Q: What does r2SCAN+rVV10 give for Cs2FRbSe (#123)?
A: The conduction-band effective mass parallel to the ab plane is 0.30 mₑ and the c-axis electron effective mass is 0.43 mₑ.

Task: estimate the DFT (r2SCAN) result for Au3Ti4W (#123).
Answer: CIE L* 79, colour parameter a* -1, CIELAB b* (+ yellow, − blue) 7 and chroma in the CIE L*a*b* colour space 7

Task: estimate the DFT (r2SCAN) result for HfN6Y3Zr2 (#12).
Answer: C_abs/V of a small sphere in water (400–700 nm) 42 μm²/μm³ and C_abs/V of a small sphere in water (700–1350 nm) 4.2 μm²/μm³

Task: estimate the r2SCAN+rVV10 result for La4PtSe2Te (#10).
Answer: spectral reflectance R(λ) at 450 nm 23 %, spectral reflectance R(λ) at 550 nm 16 %, spectral reflectance R(λ) at 633 nm 25 % and spectral reflectance R(λ) at 650 nm 29 %

Q: What does r2SCAN+rVV10 give for Cl8KNpPb2 (#10)?
A: The ΔE_hull is 90 meV atom⁻¹, the atomisation energy per atom is 3.76 eV/atom, the density is 4.28 g/cc and the energy of formation including the spin-orbit interaction is -1.804 eV/atom.

Q: What does PET-OMAD-S (machine-learned potential) give for CrTa (#221)?
A: The incompressibility is 209 GPa.

Task: estimate the HSE06+BSE result for AgC2K (#131).
Answer: median energy of optical transitions 4.756 eV

Task: estimate the hybrid DFT (HSE06) result for La on Ba's site in Ba2BiTaO6 (C2/m) (remark: The perfect crystal gains by a distortion that a defect or a carrier set off in another calculation, so it is probably unstable at 0 K, and these numbers are for the undistorted form).
Answer: (+1/−1) transition level above the valence band 3.01 eV and (+1/−1) transition level below the conduction band 0.52 eV

Task: estimate the DFT (r2SCAN) result for Ba2Pd2Zn (#15).
Answer: Ba-5d N(E_F) per eV per Ba atom 0.78, Pd-4d N(E_F) per eV per Pd atom 0.16 and Zn-3d N(E_F) per eV per Zn atom 0.007

Task: estimate the r2SCAN+rVV10 with HSE06 band edges result for BaS(100) [Fm-3m] on a Ba2ZrO4(001) [I4/mmm] substrate.
Answer: valence band lineup (BaS measured from Ba2ZrO4) 0.51 eV and conduction band lineup (BaS measured from Ba2ZrO4) -1.03 eV

Q: What does r2SCAN+U+rVV10 give for Br6MoRbTl (#163)?
A: The average Bader volume per Rb atom is 29.2 Å3, the average Bader volume per Tl atom is 25.8 Å3, the average Bader volume per Mo atom is 15.1 Å3 and the average Bader volume per Br atom is 40.4 Å3.

Q: What does r2SCAN with spin–orbit coupling give for Ba2La4O18Ti5 (#160)?
A: The valence-band spin splitting is 0.00 meV and the conduction-electron spin splitting is 0.00 meV.